When defect chalcopyrite mercury gallium selenide (100) is calculated with r²SCAN+rVV10, the surface semilocal electron affinity is 4.90 eV and the surface semilocal ionisation energy is 6.38 eV.

When K<sub>2</sub>CdI<sub>2</sub>F<sub>2</sub> (001) [I4/mmm, #139] is calculated with r²SCAN+rVV10, the surface semilocal electron affinity is 3.46 eV and the surface semilocal ionisation energy is 6.57 eV.